Calculated properties

Crystal  Symmetry  System  Functional  Remark  Result  measured
MnFe3Nb8O24 (manganese iron niobium oxide)  P1  -  r²SCAN+U  -  site moments (Mn) -4.19 μB  -
potassium stannate trihydrate  R-3  -  r2SCAN  -  elastic constant (C11) 57.6 GPa; elastic constant (C12) 20.8 GPa; elastic constant (C13) 34.1 GPa; elastic constant (C33) 58.9 GPa; elastic constant (C44) 26.2 GPa; elastic constant (C14) 10.9 GPa  -
filled skutterudite BaIr4As12  -  -  r2SCAN  -  formation energy -0.54 eV/atom  -
Ti-Co-Ni compound Ti4Co5Ni  P4/mmm  -  r²SCAN + spin-orbit coupling  -  orbital moments (spins along c, Ni) 0.072 μB; orbital moments (spins along a, Ni) 0.042 μB  -
Sc2NbN  Immm  -  r2SCAN  -  density 4.80 g/cm³; energy above competing phases 205 meV/atom; cohesive energy 5.72 eV/atom; states at Fermi level 0.76 per eV per atom  -
ordered KTa0.5Nb0.5O3  Cm  neutral K vacancy defect (site 1 of 2), simulation box of 30 atoms  PBEsol  doubtful  net spin moment of the cell 0.294 μB; largest spin moment on one atom 0.021 μB  -
B20 CoSi  P213  (100) surface, no spin  r2SCAN  -  work function 4.56 eV  CoSi (P213): work function = 4.87 eV (polycrystal)
ZnF3 (zinc fluoride)  R-3c  -  r2SCAN  -  absorption of a small sphere in water (400 to 700 nm) 59 μm²/μm³; absorption of a small sphere in water (700 to 1350 nm) 18 μm²/μm³  -
Zr4FeAg  P4/mcc  -  r²SCAN + spin-orbit coupling  -  magnetic anisotropy constant -0.086 MJ/m³; magnetic anisotropy energy -0.065 meV per magnetic atom  -
NiGa/6H-SiC(000-1) contact  -  -  r2SCAN  -  interface energy 1.82 J/m²  -
chromium gallium carbide  R3m  -  r2SCAN  -  volume 11.4 Å³/atom  -
K3H2F  P-3m1  -  vdW-DF-cx  -  calculated smallest direct gap 4.059 eV  -